First-principles data

| Formula | Symmetry | Functional | Result |
|---|---|---|---|
| Fe3Pt4Ag | P4/mmm | PBEsol | current-weighted carrier mean free path ℓ (300 K) 29 nm; spin polarisation of the current towards the majority spin 76 % |
| hexagonal BFe4Lu | P6/mmm, #191 | PBEsol | current-weighted carrier mean free path ℓ (300 K) 5.8 nm; spin polarisation of the current towards the majority spin 66 % |
| D023 MnPd3 | I4/mmm, #139 | PBEsol | current-weighted carrier mean free path ℓ (300 K) 11 nm; abs((j_↑ − j_↓)/(j_↑ + j_↓)) 0.0 % |
| orthorhombic B2GdRu2 | Fddd, #70 | PBEsol | current-weighted carrier mean free path ℓ (300 K) 5.5 nm; spin polarisation of the current towards the majority spin -26 % |